Computed values

| formula | space group | theory | long-wavelength birefringence in the independent-particle approximation | n(0) (IPA) |
|---|---|---|---|---|
| Ca3Mo2O7 | Cc | r2SCAN+U with independent particles and r2SCAN+U's gap, at long wavelengths | 0.242 | 2.32 |